Simulation summary

[r²SCAN+rVV10] triclinic Bi1 La1 O4 Zn1 (No. 2): calculated lowest direct bandgap = 3.03 eV
[HSE] cubic As1 Na3 S3 (No. 198): calculated lowest direct bandgap = 3.52 eV, calculated energy gap including spin-orbit interaction = 3.41 eV
[HSE] monoclinic As1 Au1 K1 S3 (No. 12): calculated lowest direct bandgap = 2.14 eV, calculated energy gap including spin-orbit interaction = 1.77 eV, calculated SOC-corrected minimum direct gap = 2.09 eV
[HSE] cubic Ge3 O12 Sb4 (No. 220): calculated lowest direct bandgap = 4.83 eV, calculated energy gap including spin-orbit interaction = 4.77 eV, calculated SOC-corrected minimum direct gap = 4.79 eV